formula & space group & functional & result \\
\hline
rhombohedral Sc$_4$IrPt$_2$Zn & R$\bar{3}$m & HSE06 & density of states within about 0.2 eV of the Fermi energy 0.377 states/eV per atom \\
orthorhombic NiCoAl & Cmcm & PBEsol & density of states within about 0.2 eV of the Fermi energy 0.822 states/eV per atom; near-E$_F$ spin polarization -59.51 %; Voigt–Reuss–Hill shear modulus 61.91 GPa; polycrystalline Young's modulus (Hill) 167.5 GPa; largest single-site spin moment (m$_{max}$) 1.471 Bohr magnetons; ν$_{VRH}$ 0.353 \\